Calculated properties

| compound | space group | method | remark | Pugh's ratio B/G | v_l [km/s] | shear-wave speed c_s [km/s] | Debye sound velocity v_D [km/s] | Debye characteristic temperature [K] | minimum lattice thermal conductivity κ_min [W m-1 K-1] |
|---|---|---|---|---|---|---|---|---|---|
| Y2GaSn | Amm2 | DFT (r2SCAN) | metallic, and in good metals electrons carry most of the heat | 1.48 | 4.82 | 2.87 | 3.18 | 321 | 0.67 |
| Fe3Co2Pt3 | Immm | DFT (r2SCAN) | metallic, and in good metals electrons carry most of the heat | 3.15 | 4.67 | 2.21 | 2.48 | 313 | 0.91 |
| Ba2PdPtSn4 | Amm2 | DFT (r2SCAN) | metallic, and in good metals electrons carry most of the heat | 2.81 | 3.23 | 1.59 | 1.78 | 175 | 0.39 |
| TbPdSb | P63/mmc | DFT (r2SCAN) | metallic, and in good metals electrons carry most of the heat | 2.95 | 3.84 | 1.86 | 2.09 | 219 | 0.52 |
| Pt5GaAs | P4/mmm | DFT (r2SCAN) | metallic, and in good metals electrons carry most of the heat | 3.27 | 4.25 | 1.98 | 2.23 | 265 | 0.73 |
| TiCoC | P-62m | DFT (r2SCAN) | metallic, and in good metals electrons carry most of the heat | 1.58 | 8.60 | 5.04 | 5.59 | 784 | 2.3 |
| orthorhombic NaTaO3 | Pnma | DFT (r2SCAN) | - | 1.30 | 6.17 | 3.80 | 4.19 | 550 | 1.5 |
| RhCuZn2 | P4/mmm | DFT (r2SCAN) | metallic, and in good metals electrons carry most of the heat | 2.34 | 5.23 | 2.73 | 3.06 | 388 | 1.1 |
| FePd4Au3 | P4/mmm | DFT (r2SCAN) | metallic, and in good metals electrons carry most of the heat | 4.31 | 3.94 | 1.66 | 1.88 | 223 | 0.65 |
| V4AuC2As | P-6m2 | DFT (r2SCAN) | metallic, and in good metals electrons carry most of the heat | 2.27 | 6.19 | 3.26 | 3.64 | 472 | 1.3 |
| MnFeRuGe | F-43m | DFT (r2SCAN) | metallic, and in good metals electrons carry most of the heat | 1.84 | 5.47 | 3.07 | 3.42 | 435 | 1.2 |
| MgRuCuGa | Pmmm | DFT (r2SCAN) | metallic, and in good metals electrons carry most of the heat | 1.89 | 5.60 | 3.12 | 3.48 | 432 | 1.1 |
| C4H7ON | P-1 | r²SCAN+rVV10 | - | 1.97 | 4.02 | 2.21 | 2.47 | 371 | 1.2 |
| YNi3AuB | P6/mmm | DFT (r2SCAN) | metallic, and in good metals electrons carry most of the heat | 2.66 | 5.03 | 2.52 | 2.82 | 353 | 0.99 |
| Hf4CuP | P4/mcc | DFT (r2SCAN) | metallic, and in good metals electrons carry most of the heat | 2.40 | 4.23 | 2.19 | 2.45 | 278 | 0.70 |
| Sr2ZnRhO6 | I4/m | DFT (r2SCAN) | - | 3.78 | 5.76 | 2.55 | 2.87 | 372 | 1.1 |